Computed values

Calculations on Hf3FeRh2 (P4/mmm) with PBEsol+DMFT yield an electronic specific heat coefficient Cel/T of 14.364 mJ/(mol K²).
With PBEsol+DMFT, we obtain for NbTiMoS6 (P3m1) an electronic specific heat coefficient Cel/T of 7.173 mJ/(mol K²).